{"compound": "PbFCl-type europium(II) fluoride bromide", "space_group": "P4/nmm", "method": "hybrid DFT (HSE06)", "Heyd–Scuseria–Ernzerhof (HSE06) energy gap Eg [eV]": 3.17}
{"compound": "MnBa3S5", "space_group": "P6_3/m", "method": "hybrid DFT (HSE06)", "Heyd–Scuseria–Ernzerhof (HSE06) energy gap Eg [eV]": 2.10}
{"compound": "MnSr4O6", "space_group": "I4/mmm", "method": "hybrid DFT (HSE06)", "Heyd–Scuseria–Ernzerhof (HSE06) energy gap Eg [eV]": 2.48}
{"compound": "UCuSr2O6", "space_group": "P4/mmm", "method": "hybrid DFT (HSE06)", "Heyd–Scuseria–Ernzerhof (HSE06) energy gap Eg [eV]": 2.71}
{"compound": "SnIrAs", "space_group": "Pmn2_1", "method": "hybrid DFT (HSE06)", "Heyd–Scuseria–Ernzerhof (HSE06) energy gap Eg [eV]": 0.19}
{"compound": "EuLiF3", "space_group": "Pm-3m", "method": "hybrid DFT (HSE06)", "Heyd–Scuseria–Ernzerhof (HSE06) energy gap Eg [eV]": 3.53}
{"compound": "Cr3IrO8", "space_group": "Cmmm", "method": "hybrid DFT (HSE06)", "Heyd–Scuseria–Ernzerhof (HSE06) energy gap Eg [eV]": 0.00}
{"compound": "NiCs4O2Br3", "space_group": "P2_1/m", "method": "hybrid DFT (HSE06)", "Heyd–Scuseria–Ernzerhof (HSE06) energy gap Eg [eV]": 3.10}
{"compound": "NiK4O4", "space_group": "P-1", "method": "hybrid DFT (HSE06)", "Heyd–Scuseria–Ernzerhof (HSE06) energy gap Eg [eV]": 2.01}